{"compound": "SrPtSn₄", "space_group": "Cmcm", "method": "DFT-r2SCAN", "distance between the nearest platinum and tin atoms [Å]": 2.69, "nearest-neighbour Sn–Sn distance [Å]": 3.16, "distance between the nearest strontium and tin atoms [Å]": 3.35}